DFT results

CeAu4Bi in F-43m was studied in DFT-PBEsol, where its log10 of the Kondo temperature in K equals -1.0, its share of the time for which Ce's 4f shell is empty, in the Kondo model equals 0.0 % and its mean strength of the 4f shell's mixing over the 3 eV below the Fermi level equals 52 meV.